Simulation summary

HSE06 gives Tc<sub>2</sub>NaK<sub>3</sub>O<sub>8</sub> [C2/m, no. 12] a computed least direct gap of 1.57 eV.
r²SCAN gives Dy<sub>2</sub>OS<sub>2</sub> [P2<sub>1</sub>/c, no. 14] a vibrational free energy (50 K) of 42 meV/atom, a vibrational free energy (100 K) of 39 meV/atom, a vibrational free energy (200 K) of 24 meV/atom, a vibrational free energy (298 K) of -1 meV/atom, a vibrational free energy (600 K) of -119 meV/atom and a vibrational free energy (1000 K) of -333 meV/atom.
r²SCAN gives K<sub>2</sub>RuN<sub>3</sub>O<sub>5</sub>Cl<sub>3</sub> [P2<sub>1</sub>/m, no. 11] a nearest neighbours (N–O) of 1.14 Å, a nearest neighbours (Ru–N) of 1.73 Å, a nearest neighbours (Ru–Cl) of 2.33 Å and a nearest neighbours (K–O) of 2.78 Å.
r²SCAN predicts that lithium aluminum selenide (LiAlSe2) [Pna21] (remark: signs depend on the cell's orientation) has a second-harmonic coefficient (d33) of 5.58 pm/V, a second-harmonic coefficient (d31) of -3.54 pm/V and a second-harmonic coefficient (d32) of -3.20 pm/V.
r²SCAN+SOC gives tungsten digermanide (WGe<sub>2</sub>) [Pnma, no. 62] (remark: The undoped crystal's own electrons and holes change the coefficient by 10 μV/K or more up to 10²¹ per cm³ at 300 K, up to 10²¹ at 600 K and up to 10²¹ at 900 K, and the second set's often at heavier doping and lower temperature too. Those values hang on the overlap, and on giving electrons and holes the same relaxation time. HSE06 gives these bands no gap) a undoped Seebeck coefficient (a, 300 K) of -23 μV/K, a undoped Seebeck coefficient (a, 600 K) of -35 μV/K, a undoped Seebeck coefficient (a, 900 K) of -43 μV/K, a undoped Seebeck coefficient (b, 300 K) of 36 μV/K, a undoped Seebeck coefficient (b, 600 K) of 56 μV/K and a undoped Seebeck coefficient (b, 900 K) of 65 μV/K.
r²SCAN+rVV10 with dielectric-dependent hybrid r²SCAN band edges gives P-4m2 Ga2AsP(100) [zincblende (110)] on P-4m2 InGaP2(112) [zincblende (110)], fit 3 (remark: not checked against measurements) a valence offset (film less substrate) of 0.18 eV and a conduction offset (film less substrate) of 0.13 eV.
r²SCAN predicts that Nb<sub>4</sub>Zr<sub>4</sub>Ba<sub>4</sub>Rb<sub>3</sub>CsO<sub>24</sub> [P-43m, no. 215] has an energy of formation of -3.15 eV/atom.
r²SCAN+SOC gives Sb<sub>2</sub>TeSe<sub>2</sub> [R3m, no. 160] (remark: The undoped crystal's own electrons and holes change the coefficient by 10 μV/K or more up to 10¹⁹ per cm³ at 600 K and up to 10²⁰ at 900 K, and the second set's often at heavier doping and lower temperature too. Those values hang on the gap, and on giving electrons and holes the same relaxation time. r2SCAN usually makes a gap too narrow. HSE06 gives these bands a gap of 0.32 eV) a undoped Seebeck coefficient (c, 300 K) of 138 μV/K, a undoped Seebeck coefficient (c, 600 K) of 221 μV/K and a undoped Seebeck coefficient (c, 900 K) of 219 μV/K.
r²SCAN+U predicts that GaV2O5 [P-1] has a bulk modulus of 210 GPa.
HSE06 gives V2Cr3 [I4/mmm] an energy of formation of 0.50 eV/atom.
r²SCAN+U gives the Mn<sub>2</sub>O<sub>4</sub>B (12-1) surface [P2<sub>1</sub>/c, no. 14] (outermost layer O, subsurface O, O and 2 O, from the bulk band edges) a surface ionization energy of 5.34 eV.
r²SCAN gives BaCaFeN2 [C2/m] a shear modulus of 25 GPa and a Young's modulus of 66 GPa.
r²SCAN+rVV10 with HSE06 band edges gives a bcc W(110) contact to CaF<sub>2</sub>(111), lattice match 3 (remark: this method failed a lab check: a barrier's change between two metals on one substrate) an electron barrier of 3.26 eV and a hole barrier of 6.23 eV.
HSE06 gives a germanium divacancy (Vac<sub>Ge</sub>–Vac<sub>Ge</sub>) in zinc-blende Si<sub>0.5</sub>Ge<sub>0.5</sub> (ordered arrangement of the alloy atoms) (remark: v_Ge–v_Ge(-1) can rearrange into a lower defect; v_Ge(-1) can rearrange into a lower defect) a binding energy (positive if they attract) (Fermi level at mid-gap) of 1.73 eV.
r²SCAN+rVV10 predicts that C<sub>28</sub>H<sub>26</sub>FeN<sub>4</sub>O<sub>18</sub> [P-1, no. 2] has a plasma frequency of 0.38 eV, a rms Fermi velocity of 0.56 ×10⁵ m/s, a resistivity times mean free path of 339 ×10⁻¹⁶ Ω m², a lowest plasma frequency of 0.06 eV, a highest plasma frequency of 0.65 eV and a resistivity times mean free path along best axis of 127 ×10⁻¹⁶ Ω m².
r²SCAN+SOC gives Ge4Se3S [P-1] (remark: The undoped crystal's own electrons and holes change the coefficient by 10 μV/K or more up to 10¹⁸ per cm³ at 900 K, and the second set's often at heavier doping and lower temperature too. Those values hang on the gap, and on giving electrons and holes the same relaxation time. r2SCAN usually makes a gap too narrow. HSE06 gives these bands a gap of 1.43 eV) a undoped Seebeck coefficient (600 K) of -556 μV/K and a undoped Seebeck coefficient (900 K) of -366 μV/K.
r²SCAN+rVV10 predicts that amorphous Ta67Zn33 oxide (remark: a learned potential made the glass) has a density of 7.361 g/cm³, a Young's modulus of 95.515 GPa, a mean coordination of the cations of 5.294, a mean bond length of 1.968 Å and a formation energy of -2.715 eV/atom.
PBEsol gives Rh<sub>10</sub>ScZr [C2/m, no. 12] (uniaxial [100] strain of -2.25%, laterally clamped) a lowest optical phonon at the zone centre (negative if imaginary) of 97.14 cm⁻¹.
r²SCAN gives Mg4P6N12S [I-43m] a field gradient Vzz (Mg) of -0.40 ×10²¹ V/m², a field gradient's asymmetry (Mg) of 0.00, a quadrupole coupling size (Mg) of 1.94 MHz, a highest NQR line (Mg) of 0.583 MHz, a field gradient Vzz (P) of -0.89 ×10²¹ V/m² and a field gradient's asymmetry (P) of 0.00.
derived from diffusion Monte Carlo on cohesion (with LDA's fixed nodes) and from the RPA on formation and cohesion (on r²SCAN's orbitals) predicts that B<sub>2</sub>As [C2/m, no. 12] has a shortfall of the RPA's cohesive energy of 0.34 eV per atom.
r²SCAN predicts that V2RhC [R3m] has a nearest neighbours (V–C) of 2.00 Å and a nearest neighbours (V–Rh) of 2.64 Å.
r²SCAN+rVV10 with HSE06 band edges gives P42/mnm CrO2(100) on P3121 Te(10-10) (remark: this method failed a lab check: a barrier's change between two metals on one substrate) an electron barrier of 0.642 eV and a hole barrier of -0.230 eV.
r²SCAN predicts that alpha-bismuth octaborate has an electrons per atom (filled shells, Bi 6s) of 1.8, a band centre from the valence band top (filled shells, Bi 6s) of -7.73 eV, an electrons per atom (filled shells, Bi 6p) of 1.3, a band centre from the valence band top (filled shells, Bi 6p) of -3.32 eV, an electrons per atom (filled shells, B 2p) of 1.1 and a band centre from the valence band top (filled shells, B 2p) of -5.52 eV.
HSE06 gives MoVRbO<sub>6</sub> [Pnma, no. 62] a computed band gap of 4.45 eV.